DFT results

At the PET-OMAD-S+D3(BJ) (machine-learned potential) level, θ-Al2O3 (C2/m) shows a unit-cell volume of 185.6 Å³ and a number of atoms in the cell of 20.

According to r²SCAN+D3(BJ)-ATM, Zn3ScAlS6 (#160) has a unit-cell volume (hexagonal axes) of 658.6 Å³, a number of formula units Z of 3 and a volume per atom of 19.96 Å³.

At the r2SCAN meta-GGA level, SrTi(BO3)2 (#148) shows a unit-cell volume (hexagonal axes) of 337.8 Å³ and a number of atoms in the cell of 30.

According to HISS, MnSTe (#216) has a unit-cell volume (48 atoms) of 881.1 Å³ and a volume per atom of 18.36 Å³.

At the HSEsol level, spinel cadmium chromite shows a unit-cell volume of 618.8 Å³ and a number of formula units Z of 8.

At the DFT-LDA level, K2NiF4-type calcium orthogermanate shows a unit-cell volume (Z = 2) of 159.6 Å³.

According to r2SCAN meta-GGA, W3Cr (#223) has a unit-cell volume (8 atoms) of 120.2 Å³.

According to EAM (force field), Pt3Au (Cmmm) has a unit-cell volume of 124.0 Å³, a number of atoms in the cell of 8 and a volume per atom of 15.51 Å³.

According to DFT-LDA, NbV2S3 (R32) has a unit-cell volume (hexagonal axes) of 240.9 Å³ and a number of formula units Z of 3.

At the MACE-MPA-0 (machine-learned potential) level, PtNi3Si4 (#38) shows a unit-cell volume (16 atoms) of 197.2 Å³.

At the MACE-MPA-0 (machine-learned potential) level, Y2LuScO6 (R3) shows a unit-cell volume (hexagonal axes, 30 atoms) of 411.9 Å³.

According to revTPSS, normal spinel Mg2SnO4 (Fd-3m) has a unit-cell volume of 642.1 Å³ and a number of formula units Z of 8.

According to DFT-LDA, Ba3SrTa2O9 (#164) has a unit-cell volume of 224.7 Å³, a number of atoms in the cell of 15 and a volume per atom of 14.98 Å³.

According to HSE06 hybrid DFT, SrLi2Cu (#63) has a unit-cell volume (16 atoms) of 401.6 Å³.

According to HSE06 hybrid DFT, ThPN (#11) has a unit-cell volume (6 atoms) of 119.8 Å³ and a volume per atom of 19.97 Å³.

According to MS2, pyrophanite (MnTiO3) (R-3) has a unit-cell volume (hexagonal axes, Z = 6) of 321.3 Å³.

At the r2SCAN meta-GGA level, Mg2OsTcO6 (R3) shows a unit-cell volume (hexagonal axes) of 316.2 Å³ and a number of formula units Z of 3.

At the r2SCAN meta-GGA level, Nb2CSi (#194) shows a unit-cell volume (8 atoms) of 111.3 Å³ and a volume per atom of 13.92 Å³.

According to r2SCAN meta-GGA, MgZn2Te3 (#36) has a unit-cell volume of 727.0 Å³, a number of formula units Z of 4 and a volume per atom of 30.29 Å³.

At the HSE06 hybrid DFT level, Cs4ZnSnBi2Te2 (C2) shows a unit-cell volume of 950.0 Å³, a number of formula units Z of 2 and a volume per atom of 47.50 Å³.

At the DFT (PBEsol) level, TiFeIrGa (F-43m) shows a unit-cell volume of 208.3 Å³ and a number of formula units Z of 4.

According to DFT (PBEsol), Mn2CoNi (#123) has a unit-cell volume of 46.13 Å³ and a number of formula units Z of 1.

At the rVV10 level, face-centered cubic argon shows a unit-cell volume of 138.5 Å³ and a number of atoms in the cell of 4.

According to MACE-MPA-0 (machine-learned potential), Sc5TiRu8In2 (#10) has a unit-cell volume (Z = 1) of 262.6 Å³ and a volume per atom of 16.41 Å³.